Calculated properties

formula & space group & functional & spin contribution to the total magnetic moment with SOC [μB per formula unit] \\
\hline
Ta$_{12}$O$_{33}$As & C2 & DFT (r2SCAN) & 0.95 \\
AuY$_{3}$N & Cmcm & DFT (r2SCAN) & 1.03 \\
Ir$_{2}$Y$_{5}$Te$_{2}$ & Cmce & r²SCAN+rVV10 & 0.51 \\
Bi$_{3}$Sr$_{3}$Ba$_{2}$ & P6$_{3}$/mcm & r²SCAN+rVV10 & 0.84 \\
IrLa$_{4}$Te$_{3}$ & P2/c & r²SCAN+rVV10 & 0.82 \\
SnCa$_{8}$Ge$_{2}$ & C2/m & DFT (r2SCAN) & 1.33 \\
SnRh$_{4}$Y$_{3}$ & R-3m & DFT (r2SCAN) & 0.40 \\
In$_{2}$PtBa$_{8}$ & C2/m & DFT (r2SCAN) & 1.54 \\